amorphous Sb36Ge22S42 by r2SCAN+rVV10 (remark: a learned potential made the glass; this method failed its lab check; its conductivities tend to be low) => thermal conductivity (Allen-Feldman, 300 K) 0.175 W/mK, thermal diffusivity coefficient at 300 K 0.125 mm²/s
amorphous Se-Ge-Te (33 at.% Ge and 16 at.% Te, balance Se) by r2SCAN+rVV10 (remark: a learned potential made the glass; this method failed its lab check; its conductivities tend to be low) => thermal conductivity (Allen-Feldman, 300 K) 0.146 W/mK, thermal diffusivity coefficient at 300 K 0.116 mm²/s
amorphous Te-Ag-Se (25 at.% Ag and 9 at.% Se, balance Te) by r2SCAN+rVV10 (remark: a learned potential made the glass; this method failed its lab check; its conductivities tend to be low) => thermal conductivity (Allen-Feldman, 300 K) 0.186 W/mK, thermal diffusivity coefficient at 300 K 0.135 mm²/s
amorphous Te-Se-Si (46 at.% Se and 5 at.% Si, balance Te) by r2SCAN+rVV10 (remark: a learned potential made the glass; this method failed its lab check; its conductivities tend to be low) => thermal conductivity (Allen-Feldman, 300 K) 0.133 W/mK, thermal diffusivity coefficient at 300 K 0.112 mm²/s
amorphous Zn41In28Sn24W7 oxide by r2SCAN+rVV10 (remark: a learned potential made the glass; this method failed its lab check; its conductivities tend to be low) => thermal conductivity (Allen-Feldman, 300 K) 0.717 W/mK, thermal diffusivity coefficient at 300 K 0.285 mm²/s
amorphous B0.5N0.5:H (24 at.% H, ρ = 3.210 g/cm³) by r2SCAN+rVV10 (remark: a learned potential made the glass; the glass is under strong stress; this method failed its lab check; its conductivities tend to be low) => thermal conductivity (Allen-Feldman, 300 K) 2.26 W/mK, thermal diffusivity coefficient at 300 K 0.942 mm²/s
amorphous Ta-Sr-O (cation ratio Ta:Sr = 61:39) by r2SCAN+rVV10 (remark: a learned potential made the glass; this method failed its lab check; its conductivities tend to be low) => thermal conductivity (Allen-Feldman, 300 K) 0.580 W/mK, thermal diffusivity coefficient at 300 K 0.273 mm²/s
amorphous Se-Sb (21 at.% Sb, balance Se) by r2SCAN+rVV10 (remark: this method failed its lab check; its conductivities tend to be low) => thermal conductivity (Allen-Feldman, 300 K) 0.144 W/mK, thermal diffusivity coefficient at 300 K 0.110 mm²/s
amorphous Te-Se-Si (39 at.% Se and 12 at.% Si, balance Te) by r2SCAN+rVV10 (remark: a learned potential made the glass; this method failed its lab check; its conductivities tend to be low) => thermal conductivity (Allen-Feldman, 300 K) 0.128 W/mK, thermal diffusivity coefficient at 300 K 0.109 mm²/s
amorphous Sn-W-Zn-O (cation ratio Sn:W:Zn = 71:16:13) by r2SCAN+rVV10 (remark: a learned potential made the glass; this method failed its lab check; its conductivities tend to be low) => thermal conductivity (Allen-Feldman, 300 K) 0.713 W/mK, thermal diffusivity coefficient at 300 K 0.296 mm²/s
amorphous Ga35Sn33Zn32 oxide by r2SCAN+rVV10 (remark: a learned potential made the glass; this method failed its lab check; its conductivities tend to be low) => thermal conductivity (Allen-Feldman, 300 K) 0.808 W/mK, thermal diffusivity coefficient at 300 K 0.312 mm²/s
amorphous Al-Hf-La-Ti-O (cation ratio Al:Hf:La:Ti = 55:18:16:11) by r2SCAN+rVV10 (remark: a learned potential made the glass; this method failed its lab check; its conductivities tend to be low) => thermal conductivity (Allen-Feldman, 300 K) 0.939 W/mK, thermal diffusivity coefficient at 300 K 0.389 mm²/s
amorphous Hf52Si32La16 oxide by r2SCAN+rVV10 (remark: a learned potential made the glass; this method failed its lab check; its conductivities tend to be low) => thermal conductivity (Allen-Feldman, 300 K) 0.651 W/mK, thermal diffusivity coefficient at 300 K 0.292 mm²/s
amorphous S-Te-Si (27 at.% Te and 20 at.% Si, balance S) by r2SCAN+rVV10 (remark: a learned potential made the glass; this method failed its lab check; its conductivities tend to be low) => thermal conductivity (Allen-Feldman, 300 K) 0.158 W/mK, thermal diffusivity coefficient at 300 K 0.132 mm²/s